K3Y(BO3)2 (Pnnm) was studied in r2SCAN shifted to the HSE06 gap, where its onset of direct absorption at 1 per μm equals 6.08 eV, its theoretical onset above band gap equals 1.21 eV, its onset of direct absorption at 10 per μm equals 7.22 eV, its direct absorption at 589 nm equals 0.00 per μm and its efficiency of an ideal solar cell 0.5 μm thick by direct absorption equals 0.0 %.
Sr2Pd3O8 (R-3m) was studied in r²SCAN, where its isochoric specific heat at 298 K equals 0.395 J/(g K).
Within r2SCAN+U+rVV10 shifted to the HSE06 gap, MnGa2Br6Cl2 (C2/m) is found to have a refractive index at 589 nm (along b) of 1.86, a refractive index at 589 nm (at 25° from a) of 1.87 and a refractive index at 589 nm (at 22° from c) of 1.93.
Al_Zn in Zn3SeS2 (Cc) (Wyck. 4a, frac. coords. 0 0.08 0) was studied in HSE06, where its transition level above valence band (+1/0) equals 2.95 eV and its transition level below conduction band (+1/0) equals 0.03 eV.